First-principles data

[r2SCAN] Sc₆As₅Te in C2/m: imaginary part of the interband dielectric function at 3 eV = 12, imaginary part of the interband dielectric function at 5 eV = 8.5
[r2SCAN] Mo₂W₃V₃ in Immm: imaginary part of the interband dielectric function at 0.5 eV = 60, imaginary part of the interband dielectric function at 0.75 eV = 40, imaginary part of the interband dielectric function at 1 eV = 35, imaginary part of the interband dielectric function at 1.25 eV = 36, imaginary part of the interband dielectric function at 1.5 eV = 32, imaginary part of the interband dielectric function at 2 eV = 26
[r2SCAN] InMg₂Sc in Cmcm: imaginary part of the interband dielectric function at 3 eV = 12, imaginary part of the interband dielectric function at 5 eV = 5.9
[r2SCAN] Ti₃CSe₃ in P2₁/m: imaginary part of the interband dielectric function at 0.5 eV = 11, imaginary part of the interband dielectric function at 0.75 eV = 9.7, imaginary part of the interband dielectric function at 1 eV = 16, imaginary part of the interband dielectric function at 1.25 eV = 22, imaginary part of the interband dielectric function at 1.5 eV = 16, imaginary part of the interband dielectric function at 2 eV = 11